inverse spinel NiFe$_2$O$_4$ (Imma) was studied in revPBE, where its volume of the conventional unit cell equals 297.1 Å³ and its number of formula units Z equals 4.
BAsO$_4$ (I$\bar{4}$2m) was studied in r2SCAN+rVV10, where its volume of the conventional unit cell equals 118.3 Å³, its number of formula units Z equals 2 and its volume per atom equals 9.860 Å³.